DFT results

| formula | space group | theory | zero-frequency electronic refractive index | optical permittivity ε_opt | RI at 589 nm | double refraction at long wavelengths | 589 nm birefringence | constringence |
|---|---|---|---|---|---|---|---|---|
| NH4SmHP3O10 | P-1 | r2SCAN+rVV10 shifted to the HSE06 gap | 1.61 | 2.60 | 1.62 | 0.016 | 0.017 | 80 |
| MgCoGaO4 | P4_122 | r2SCAN+U shifted to the HSE06 gap | 2.02 | 4.09 | 2.08 | 0.007 | 0.008 | 25 |